{"compound": "LaMnO6Sb", "space_group": "P312, no. 149", "method": "PBEsol+U", "remark": "doubtful", "hole effective mass mh* harmonically averaged over directions [m0]": 3.625}
{"compound": "I2LiO6Rb", "space_group": "Pm, no. 6", "method": "DFT (r2SCAN)", "hole effective mass mh* harmonically averaged over directions [m0]": 0.942}
{"compound": "C6H8N3O5Re", "space_group": "P-1, no. 2", "method": "MGGAC", "remark": "doubtful", "hole effective mass mh* harmonically averaged over directions [m0]": 6.193}
{"compound": "PtS4Se4Zr3", "space_group": "P3m1, no. 156", "method": "r²SCAN+D3(BJ)", "hole effective mass mh* harmonically averaged over directions [m0]": 0.515, "highest Γ-point phonon frequency of the simulation cell [cm-1]": 319.1}
{"compound": "Ba2O6SSr", "space_group": "Fm-3m, no. 225", "method": "r²SCAN+D3(BJ)-ATM", "remark": "doubtful", "hole effective mass mh* harmonically averaged over directions [m0]": 2.180}
{"compound": "Br4Cl2CsLiZr", "space_group": "C2, no. 5", "method": "SG4", "remark": "doubtful", "hole effective mass mh* harmonically averaged over directions [m0]": 7.254}
{"compound": "SnZrBr6", "space_group": "C2/m", "system": "sheet, 2 layers", "method": "HISS+SOC", "remark": "doubtful", "hole effective mass mh* harmonically averaged over directions [m0]": 0.291}
{"compound": "K2S7SeSn4", "space_group": "P1, no. 1", "system": "under biaxial strain of +3% in the (010) plane", "method": "DFT-PBEsol", "remark": "doubtful", "hole effective mass mh* harmonically averaged over directions [m0]": 2.689}
{"compound": "GaInSTe", "space_group": "Pm, no. 6", "method": "TASK", "hole effective mass mh* harmonically averaged over directions [m0]": 0.715}
{"compound": "Ag4Cd2GeS8Si", "space_group": "Pm, no. 6", "system": "under biaxial strain of +2% in the (001) plane", "method": "DFT-PBEsol", "hole effective mass mh* harmonically averaged over directions [m0]": 0.400, "ΔE vs. the undeformed cell [meV/atom]": 4.272, "half-trace of the in-plane stress tensor (compression negative) [GPa]": 1.629}
{"compound": "AsISe", "space_group": "P21/m, no. 11", "method": "r²SCAN+D3(BJ)", "remark": "doubtful", "hole effective mass mh* harmonically averaged over directions [m0]": 0.758}
{"compound": "CdSTe4Zn4", "space_group": "I-4, no. 82", "method": "DFT-PBEsol", "hole effective mass mh* harmonically averaged over directions [m0]": 0.212, "Voigt–Reuss–Hill shear modulus [GPa]": 23.09, "VRH-averaged elastic modulus E [GPa]": 60.38, "elastic stiffness constant C11 [GPa]": 77.90, "elastic stiffness constant C12 [GPa]": 36.28}
{"compound": "PoTeSe4", "space_group": "C2", "method": "DFT (r2SCAN)", "hole effective mass mh* harmonically averaged over directions [m0]": 0.264}
{"compound": "Hf2S4Se6Sn3", "space_group": "P3m1, no. 156", "system": "under biaxial strain of +1.5% in the (0001) plane", "method": "r²SCAN+D3(BJ)", "hole effective mass mh* harmonically averaged over directions [m0]": 0.312, "ΔE vs. the undeformed cell [meV/atom]": 4.942, "half-trace of the in-plane stress tensor (compression negative) [GPa]": 2.149}
{"compound": "Ba2H5Ir", "space_group": "I4mm, no. 107", "method": "DFT-PBEsol", "remark": "doubtful", "hole effective mass mh* harmonically averaged over directions [m0]": 1.547}
{"compound": "InLuO8V2", "space_group": "I-4, no. 82", "method": "PBEsol+U", "remark": "doubtful", "hole effective mass mh* harmonically averaged over directions [m0]": 2.268}
{"compound": "I3SbZn3", "space_group": "Pm, no. 6", "method": "MS-PBEl", "hole effective mass mh* harmonically averaged over directions [m0]": 0.247}
{"compound": "Bi2GaLaO6", "space_group": "R3, no. 146", "method": "DFT (r2SCAN)", "remark": "doubtful", "hole effective mass mh* harmonically averaged over directions [m0]": 2.643}
{"compound": "tetragonal CHN", "space_group": "I4mm", "system": "at 4 GPa", "method": "r²SCAN+D3(BJ)", "remark": "doubtful", "hole effective mass mh* harmonically averaged over directions [m0]": 1.847}
{"compound": "AsBiO6Sc2", "space_group": "R3m, no. 160", "method": "DFT (r2SCAN)", "hole effective mass mh* harmonically averaged over directions [m0]": 1.823}
{"compound": "AlHg2KS4", "space_group": "I222, no. 23", "method": "r²SCAN+D3(BJ)+SOC", "hole effective mass mh* harmonically averaged over directions [m0]": 1.556}
{"compound": "MgPb3S4", "space_group": "P3m1, no. 156", "method": "DFT-PBEsol", "hole effective mass mh* harmonically averaged over directions [m0]": 0.747}
{"compound": "Ta2O5", "space_group": "P-1", "system": "on the lattice of V2O5", "method": "r²SCAN+D3(BJ)", "remark": "doubtful", "hole effective mass mh* harmonically averaged over directions [m0]": 1.990}
{"compound": "Br3ClS4TiZr", "space_group": "P1, no. 1", "method": "DFT (LDA)", "hole effective mass mh* harmonically averaged over directions [m0]": 1.721}